r²SCAN run on Ti4Tc3Pt (Pmmm) finished: conventional cell volume (8 atoms) = 119.3 Å³
HSE06 run on Co2ZnSi (Cmmm) finished: cell volume = 86.09 Å³, number of formula units Z = 2
PBEsol run on AgBC (P63/mmc) finished: unit cell volume (6 atoms) = 60.04 Å³
r2SCAN+rVV10 run on BaTeF6 (P21) finished: unit cell volume (16 atoms) = 239.2 Å³